Calculated properties

* Ba6Co5O15 (P1): r²SCAN+U shear modulus 50.6 GPa, Young's modulus 131 GPa, Poisson ratio 0.30, density 6.16 g/cm³, hydrostatic bulk modulus 106 GPa, universal anisotropy index 0.54
* SrGe3S4 (Pm): DFT-r2SCAN elastic constant (C11) 56.8 GPa, elastic constant (C12) 37.3 GPa, elastic constant (C13) 19.9 GPa, elastic constant (C22) 85.8 GPa, elastic constant (C23) 17.1 GPa, elastic constant (C33) 77.2 GPa
* Th3Ir2Ge4 (C2/m): DFT-r2SCAN mean Bader basin volume (Th) 22.2 Å³, mean Bader basin volume (Ir) 24.8 Å³, mean Bader basin volume (Ge) 20.1 Å³
* Hf6CoBi2 (P-62m): PBEsol + spin-orbit coupling electron phonon coupling lambda 0.46, three lowest branches share of lambda 38 %, superconducting temperature 0.47 K, superconducting temperature anisotropic 0.50 K, superconducting temperature by McMillan's formula 0.55 K, superconducting temperature by Allen and Dynes formula 0.56 K
* Cs2NaInBr4 (P2/m): r²SCAN+rVV10 hole mass (at 3° from a) 1.1 m_e, hole mass (along b) 1.9 m_e, hole mass (at 3° from the normal to the ab plane) 2.6 m_e
* Mo6GaSi (Pm-3), Al replacing Si (Al_Si), sublattice concentration 1/4: N12 density of states within about 0.4 eV of the Fermi level 0.487 states/eV per atom
* Mg3Ir2In3 (P-62m): DFT-r2SCAN bulk modulus 87 GPa
* Y5Tl3 (P63/mcm), (10-11) surface, ending in Y over YTl: DFT-r2SCAN work function 3.14 eV
* Sc5ZrPd4 (P4/mmm): DFT-r2SCAN electrons per atom (filled shells, Sc 3d) 1.7, band centre from the Fermi level (filled shells, Sc 3d) -2.09 eV, electrons per atom (filled shells, Zr 4d) 3.3, band centre from the Fermi level (filled shells, Zr 4d) -1.00 eV, electrons per atom (filled shells, Pd 4d) 9.3, band centre from the Fermi level (filled shells, Pd 4d) -3.70 eV
* Sn5TeSe5 (C2/m): r²SCAN+rVV10 calculated band gap 0.00 eV
* KNa5Te3 (Cmcm): r²SCAN+rVV10 energy above hull 48 meV/atom, cohesive energy 2.66 eV/atom, density 3.04 g/cm³, formation energy with spin-orbit coupling -1.084 eV/atom
* Ba2InO3Cl (P4/nmm), conduction electrons: HSE06 + spin-orbit coupling Seebeck coefficient at 900 K (doping 1e+18 per cm³) -527 μV/K, Seebeck coefficient at 900 K (doping 1e+19 per cm³) -332 μV/K, Seebeck coefficient at 900 K (doping 1e+20 per cm³) -158 μV/K
* SmAsO4 (I41/a), at 300 K: DFT-r2SCAN frequency below which heat is carried in 100 nm grains (50%) 90 cm-1, frequency below which heat is carried in 100 nm grains (90%) 253 cm-1
* Pb3P2S8 (P213), (110) face, outermost layer half a plane of Pb2S4, subsurface S, from the bulk band edges: DFT-HSE06 surface ionization energy 6.39 eV
* ZrNbN (P4/nmm): DFT-r2SCAN bulk modulus 208 GPa
* TiVO4 (C2/m): r²SCAN+U magnetisation 0.17 T
* Nb5Te (Cmmm): DFT-r2SCAN volume 18.5 Å³/atom
* CuFeI2Br2 (P1): r²SCAN+U+rVV10 electrons per atom (filled shells, Br 4p) 5.5, band centre from the valence band top (filled shells, Br 4p) -2.98 eV
* SrNiF6(10-10) [R-3m] on CdAs2O6(10-10) [P-31m]: r²SCAN+rVV10 with HSE06 band edges valence offset (film less substrate) -0.73 eV, conduction offset (film less substrate) -1.11 eV
* Rb3AuGe4 (Pmmn): DD-r²SCANH with spin-orbit coupling calculated band gap 1.43 eV
* TlMoBr6 (P-1): r²SCAN+U+rVV10 mean Bader basin volume (Tl) 21.2 Å³, mean Bader basin volume (Mo) 15.0 Å³, mean Bader basin volume (Br) 32.9 Å³
* Ti2Pd2GaSb (I-42d): SevenNet-0 (machine-learned potential) volume 19.0 Å³/atom
* Al4Cr2O9 (P-3c1): r²SCAN+U largest spin moment within a sphere 2.41 μB, best other order less best altermagnet -2.3 meV per magnetic atom
* K4H3F (I4/mmm), (100) face, film 5.5 angstroms in thickness: DFT-r2SCAN surface electron affinity 0.32 eV